Computed values

With PBEsol, we obtain for tetragonal Ir5CoAl4 in P4/mmm, No. 123 (pressurized to 5 GPa) a change in cell volume of -1.872 %.

With r²SCAN, we obtain for Pb3ZrTi2O9 in P4/mmm (at 6 GPa) a change in cell volume of -3.055 %.

Calculations on hexagonal SrTe in P63/mmc, No. 194 (pressurized to 4.5 GPa) with HSE06 yield a change in cell volume of -10.10 %.

Calculations on GeSi2 in P-3m1 (at 1.5 GPa) with r²SCAN yield a change in cell volume of -1.615 %.

Calculations on tetragonal AlBN2 in P-4m2, No. 115 (pressurized to 6 GPa) with r²SCAN yield a change in cell volume of -2.052 %.

Calculations on TiNbCoSi2 in I-4m2 (at 2.5 GPa) with r²SCAN yield a change in cell volume of -1.605 %.

Calculations on tetragonal Al5P4As in I-4m2, No. 119 (pressurized to 2 GPa) with r²SCAN yield a change in cell volume of -2.148 %.